{"formula": "monoclinic Ge₂MoO₆", "sg": "C2/c", "xc": "r2SCAN+U and HSE06", "highest polar longitudinal frequency [cm-1]": 1008}
{"formula": "monoclinic Zn₂MgSeO₆", "sg": "C2/c", "xc": "DFT-r2SCAN", "highest polar longitudinal frequency [cm-1]": 767}